Al3SnSr2 (R-3m) by r²SCAN => Drude plasma energy ħΩ_p 4.60 eV, rms band velocity at the Fermi level 6.77 ×10⁵ m/s, resistivity–mean free path product (ρλ) 17.3 ×10⁻¹⁶ Ω m², smallest principal plasma frequency 4.52 eV, highest plasma frequency ωp in any direction 4.64 eV, ρλ product along the best axis 17.0 ×10⁻¹⁶ Ω m²
Pd7CuSb2 (I4/mmm) by r²SCAN => lightness (L*) 80, a* (CIELAB colour) 0.00, color parameter b* 4, C* (CIELAB color) 4
zinc-blende InAs (F-43m), Sn on In's site by HSE06 (remark: further charges may be stable) => (0/+1) CTL above the VBM 0.43 eV, (0/+1) CTL below the CBM 0.00 eV
Gd4S12Si3 (R3c) by r²SCAN => largest local spin moment inside an integration sphere 6.98 μB, splitting between spin-up and spin-down bands averaged over the top 1 eV of filled states 0.007 eV, mean spin-splitting energy over the first 1 eV of the unoccupied bands 0.004 eV
Cu4Cd2HfSnS8 (Amm2) by Hartree-Fock => calculated lowest direct band-gap energy E_dir 8.646 eV
ordered Ba0.5Ca0.5Mg (P4/mmm) by r²SCAN => stiffness matrix element C11 27.3 GPa, stiffness matrix element C12 17.5 GPa, stiffness matrix element C13 15.4 GPa, stiffness matrix element C33 33.0 GPa, stiffness matrix element C44 17.9 GPa, stiffness matrix element C66 24.1 GPa
Pd6Ag5Te (Immm) by r²SCAN => tellurium electric field gradient (Vzz) 4.25 ×10²¹ V/m², EFG asymmetry parameter η at the Te site 0.89
Ce2Li3Se6U (C2/m) by r²SCAN => μ0M 0.19 T
amorphous Al2O3, Zn on Al's site, mean over sites by HSE06 (remark: this method missed its lab check; a learned potential made the glass) => vertical charge transition level above the VBM, charge 0 to -1 2.51 eV, energy separation from the vertical 0 → -1 level up to the conduction band edge 3.00 eV
BaCa2O12Y6 (P-6), at 300 K by r²SCAN => κ-weighted median phonon group velocity for transport along the least conductive direction 2.5 km/s, median lifetime of phonons carrying heat along the worst-conducting direction 13 ps
Cu2GeInTe4 (I-42m) by r²SCAN+rVV10 => imaginary part of the interband dielectric function at 3 eV 10, imaginary part of the interband dielectric function at 5 eV 8.1
orthorhombic Sr2In2O5 (100) grown on defect chalcopyrite ZnAl2Te4 (100) by r²SCAN+rVV10 with HSE06 band edges => valence band discontinuity ΔEv (positive if higher in Sr2In2O5) -0.68 eV, conduction band discontinuity ΔEc (positive if higher in Sr2In2O5) -0.58 eV
DyLa2Te6Tl3 (C2/m) by r²SCAN+rVV10 => DOS effective mass md* of the conduction band 2.8 m_0, conduction band effective density of states Nc at 300 K 1.2e+20 cm⁻³, energy separation to the next conduction band 0.16 eV, hole effective mass 0.27 m_0, density-of-states mass md* for holes 0.26 m_0, VB effective density of states at 300 K 3.4e+18 cm⁻³
Th31Zr (Pm-3m) by PBEsol => bulk modulus B0 62 GPa
Sr3PtGa3Ge2 (P-62m), (10-10) surface, 6.2 Å film by HSE06 => near-Fermi-level density of states (DOS, window half-width ≈ 0.2 eV) 0.789 states/eV per atom
AcLiO2 (Cmcm) by r²SCAN => nearest-neighbour Li–O distance 1.86 angstrom, nearest-neighbour Ac–O distance 2.56 angstrom